DFT results

Q: What does r2SCAN+D4 give for YAgTh2Te6 (C2/m)?
A: The calculated density is 6.45 g cm⁻³.

Task: estimate the GGA-PBEsol result for Cd3Pr (#225).
Answer: calculated density 8.52 g cm⁻³, formation energy ΔEcp relative to the most competing phases -5 meV/atom and N(EF) 0.34 per eV per atom

Q: What does r²SCAN give for Ga5InMg4 (#123)?
A: The calculated density is 4.84 g cm⁻³.

Q: What does r²SCAN give for Br2Fe3GeMnTe2 (#156)?
A: The calculated density is 5.51 g cm⁻³, the formation energy ΔEcp relative to the most competing phases is 35 meV/atom, the cohesion energy is 3.59 eV/atom and the N(EF) is 0.31 per eV per atom.